With r²SCAN, we obtain for Na3Li2UO6 [C2/m] a sizes of spin moments (with spin-orbit coupling, O) of 0.12 μB and a net spin moment (with spin-orbit coupling) of 0.85 μB per formula unit.
Calculations on NpScLi2Se4 [P2/m, no. 10] with r²SCAN yield a sizes of spin moments (with spin-orbit coupling, Np) of 3.51 μB and a net spin moment (with spin-orbit coupling) of 3.88 μB per formula unit.
Calculations on Cu2TlNa2Cl6 [P-1, no. 2] with r²SCAN+rVV10 yield a sizes of spin moments (with spin-orbit coupling, Cu) of 0.33 μB and a net spin moment (with spin-orbit coupling) of 0.99 μB per formula unit.
With r²SCAN, we obtain for Pt2Fe [C2/m, no. 12] a sizes of spin moments (with spin-orbit coupling, Fe) of 3.31 μB and a net spin moment (with spin-orbit coupling) of 3.87 μB per formula unit.
Calculations on Hg2NbBr5 [I4mm] with r²SCAN+rVV10 yield a sizes of spin moments (with spin-orbit coupling, Nb) of 0.30 μB.
Calculations on BiCu3Ni4O12 [Im-3] with r²SCAN+U yield a sizes of spin moments (with spin-orbit coupling, Ni) of 1.15 μB and a net spin moment (with spin-orbit coupling) of 4.00 μB per formula unit.
With r²SCAN+U+rVV10, we obtain for CsTlMnCl4 [P21/m] a sizes of spin moments (with spin-orbit coupling, Mn) of 4.28 μB.
Calculations on MoSnMnO6 [P42nm, no. 102] with r²SCAN+U yield a sizes of spin moments (with spin-orbit coupling, Mn) of 3.44 μB, a sizes of spin moments (with spin-orbit coupling, Mo) of 0.58 μB and a net spin moment (with spin-orbit coupling) of 5.00 μB per formula unit.
Calculations on NpMgRbBr6 [P-31c, no. 163] with r²SCAN+U yield a sizes of spin moments (with spin-orbit coupling, Np) of 3.66 μB and a net spin moment (with spin-orbit coupling) of 3.89 μB per formula unit.
With r²SCAN, we obtain for Ir2Ni3Fe3 [Immm, no. 71] a sizes of spin moments (with spin-orbit coupling, Fe) of 3.02 μB.
Calculations on NpGd6O12 [R-3, no. 148] with r²SCAN+U yield a sizes of spin moments (with spin-orbit coupling, Gd) of 6.81 μB, a sizes of spin moments (with spin-orbit coupling, Np) of 0.98 μB and a net spin moment (with spin-orbit coupling) of 0.94 μB per formula unit.
With r²SCAN, we obtain for PtPd2Ni [P4/mmm, no. 123] a sizes of spin moments (with spin-orbit coupling, Ni) of 0.98 μB, a sizes of spin moments (with spin-orbit coupling, Pd) of 0.28 μB, a sizes of spin moments (with spin-orbit coupling, Pt) of 0.33 μB and a net spin moment (with spin-orbit coupling) of 1.75 μB per formula unit.
With r²SCAN+U, we obtain for CeAm2TaO6 [P21/c] a sizes of spin moments (with spin-orbit coupling, Ce) of 0.93 μB and a sizes of spin moments (with spin-orbit coupling, Am) of 5.86 μB.
With r²SCAN+U, we obtain for Nb2PuBa3O9 [P-3m1, no. 164] a sizes of spin moments (with spin-orbit coupling, Pu) of 4.08 μB.
With r²SCAN+rVV10, we obtain for MnPbCaSe3 [Cmcm, no. 63] a sizes of spin moments (with spin-orbit coupling, Mn) of 4.10 μB.
Calculations on NpRb3F6 [P21/c, no. 14] with r²SCAN yield a sizes of spin moments (with spin-orbit coupling, Np) of 3.30 μB and a net spin moment (with spin-orbit coupling) of 3.88 μB per formula unit.
Calculations on UNa2Br6 [P-3m1, no. 164] with r²SCAN+U yield a sizes of spin moments (with spin-orbit coupling, U) of 1.84 μB and a net spin moment (with spin-orbit coupling) of 1.90 μB per formula unit.
Calculations on Cs2Ce2PaSe6 [C2/m] with r²SCAN+rVV10 yield a sizes of spin moments (with spin-orbit coupling, Ce) of 1.00 μB, a sizes of spin moments (with spin-orbit coupling, Pa) of 0.86 μB and a net spin moment (with spin-orbit coupling) of 2.91 μB per formula unit.
With r²SCAN+rVV10, we obtain for GeVTe4 [Cmc21, no. 36] a sizes of spin moments (with spin-orbit coupling, V) of 1.62 μB.
Calculations on SnPd2Ti2 [R-3m, no. 166] with r²SCAN yield a sizes of spin moments (with spin-orbit coupling, Ti) of 0.82 μB and a net spin moment (with spin-orbit coupling) of 2.07 μB per formula unit.
With r²SCAN, we obtain for Ga5HfSc4 [P4/mmm, no. 123] a sizes of spin moments (with spin-orbit coupling, Sc) of 0.24 μB.
With r²SCAN+rVV10, we obtain for SrUBr6 [C2/c] a sizes of spin moments (with spin-orbit coupling, U) of 1.82 μB and a net spin moment (with spin-orbit coupling) of 1.90 μB per formula unit.
With r²SCAN, we obtain for PaCaRa2O6 [C2/m, no. 12] a sizes of spin moments (with spin-orbit coupling, O) of 0.07 μB and a net spin moment (with spin-orbit coupling) of 0.44 μB per formula unit.
Calculations on IrPd2O6 [Pnnm, no. 58] with r²SCAN yield a sizes of spin moments (with spin-orbit coupling, Ir) of 0.41 μB and a net spin moment (with spin-orbit coupling) of 0.93 μB per formula unit.